Calculated properties

Cs₂BiCuCl₆ (#99) | HSEsol | volume of the conventional unit cell (Z = 1): 288.2 Å³
La₄AgAu₃ (#6) | r2SCAN meta-GGA | unit cell volume: 222.4 Å³ | number of atoms in the cell: 8